r²SCAN+rVV10 predicts that Fe3GeTe2 (P63/mmc) has a total spin moment of 6.95 μB per formula unit.